DFT results

- BaFH3Mg in #63: DFT-r2SCAN hole mass parallel to the c-axis 0.60 m_0, b-axis hole effective mass 0.72 m_0, hole effective mass along a 0.78 m_0
- CrLiO6Y2 in #14: r2SCAN+U effective hole mass along a direction 11° from the a axis 3.0 m_0, hole effective mass at 11° from the c* axis 3.3 m_0, b-axis hole effective mass 6.2 m_0
- AlF4HRb2 in #123: DFT-r2SCAN hole mass parallel to the c-axis 2.4 m_0
- ordered Ag2Te0.75Se0.25 in #1: DFT-r2SCAN effective hole mass at 17 degrees from the direction perpendicular to the a–c plane 0.46 m_0, effective mass of holes at 19° to the bc-plane normal 0.70 m_0, hole effective mass at 12° from the c axis 1.7 m_0